First-principles data

* AgIn2SbTe2 (I-4m2): r²SCAN unit cell volume (Z = 2) 414.0 Å³, volume per atom 34.50 Å³
* rhombohedral calcium bismuth titanium oxide CaBi2TiO6 (R3, no. 146): r²SCAN unit cell volume (hexagonal axes) 422.7 Å³, number of formula units Z 3, volume per atom 14.09 Å³
* tetragonal iridium(IV) oxide (IrO2) (P4_2/mnm, no. 136): GGA-PBEsol unit cell volume (Z = 2) 63.25 Å³, volume per atom 10.54 Å³
* rhombohedral cesium sodium antimonide CsNa2Sb (R-3m, no. 166): HSEsol unit cell volume (hexagonal axes) 447.4 Å³, number of atoms in the cell 12, volume per atom 37.29 Å³
* tetragonal intermetallic CaPd2Zn2 (I4/mmm, no. 139): r²SCAN unit cell volume (10 atoms) 186.5 Å³
* CsAlSn2Te6 (P1): HSEsol unit cell volume (10 atoms) 376.6 Å³
* γ2′-AuCd: PET-MAD-S 1.6 (machine-learned potential) unit cell volume (Z = 2) 75.29 Å³
* AlSnSe3 (P-31m): r2SCAN+D3(BJ) unit cell volume (Z = 2) 254.3 Å³, volume per atom 25.43 Å³
* InAl2As3 (Imm2): GFN1-xTB (tight binding) unit cell volume 273.8 Å³, number of atoms in the cell 12
* monoclinic BaHPSr (P2_1/c, no. 14): r2SCAN+rVV10 unit cell volume (16 atoms) 418.2 Å³
* In3BN2P2 (P-4m2): GGA-PBEsol unit cell volume 132.4 Å³, number of formula units Z 1, volume per atom 16.55 Å³
* tetragonal intermetallic ZrCu2Ga2 (I4/mmm, no. 139): GGA-PBEsol unit cell volume 151.1 Å³, number of formula units Z 2, volume per atom 15.11 Å³